According to r²SCAN, IrNi9Sc2 (P-6m2) has a magnetic moment per formula unit of 4.21 μB.

According to r²SCAN+rVV10, Ba3Rb2I8 (C2/m) has a net moment per formula unit of 0.00 μB.

At the r²SCAN level, W4Ta (I4/mmm) shows a net magnetic moment of 0.00 μB/formula unit.

According to HSEsol, SiC (Pnnm) has a total magnetic moment per formula unit of 0.00 μB.

At the r²SCAN level, AlKSiO4 (P6_3) shows a magnetic moment of 0.00 μB/formula unit.

At the PBEsol level, Pt4Co2Fe (R-3m) (remark: another spin order may be lower) shows a total spin moment per formula unit of 7.86 μB.

According to PBEsol+SOC, Sn3Fe4 (I4/mmm) (remark: another spin order may be lower) has a magnetic moment of 9.65 μB/formula unit.

According to r²SCAN, Fe3Mo2Nb2 (P6/mmm) has a magnetic moment per formula unit of 0.00 μB.

According to r²SCAN, Fe2Sr2BaSi4O14 (C2) (remark: another spin order may be lower) has a magnetic moment per formula unit of 10.00 μB.

At the r²SCAN+rVV10 level, rock-salt SnAs (Fm-3m) shows a total magnetization per formula unit of 0.00 Bohr magnetons.

At the r²SCAN level, Mn4CsAsN2 (P4/mmm) shows a magnetic moment of 0.00 μB/formula unit.

According to PBEsol, Pd3Co7 (P3m1) (remark: another spin order may be lower) has a total magnetic moment per formula unit of 13.45 μB.